Calculated properties

compound & symmetry & functional & remark & ΔH$_{f}$ [eV/atom] \\
\hline
orthorhombic CaLaGaO$_{4}$ & Cmc2$_{1}$, no. 36 & DFT-r2SCAN & - & -3.00 \\
orthorhombic NpNiSi$_{2}$ & Cmcm, no. 63 & DFT-r2SCAN & - & -0.76 \\
orthorhombic LiPd$_{4}$H$_{3}$ & Immm, no. 71 & DFT-r2SCAN & - & -0.20 \\
orthorhombic ScFeAs & Pnma, no. 62 & DFT-r2SCAN & - & -0.88 \\
SrZn3ZrN4 & P42/m & DFT-r2SCAN & - & -0.73 \\
orthorhombic (NS$_{2}$F$_{2}$)(BF$_{4}$) & Imm2, no. 44 & r2SCAN+D4 & - & -1.79 \\
CsCl-type CaPd & - & rSCAN & doubtful: it includes the strain energy of another functional's geometry & -0.65 \\
IrPtB & Fddd & DFT-r2SCAN & - & -0.05 \\
trigonal WSiC$_{2}$ & P3m1, no. 156 & DFT-PBE & doubtful: it includes the strain energy of another functional's geometry & 0.22 \\
orthorhombic InGaBP$_{3}$ & Imm2, no. 44 & PET-OMat-S (machine-learned potential) & - & -0.08 \\
laitakarite (Bi$_{4}$Se$_{3}$) & - & optB86b-vdW & - & -0.28 \\
monoclinic BaB$_{2}$O$_{2}$F$_{4}$ & C2, no. 5 & DFT-PBE & - & -3.05 \\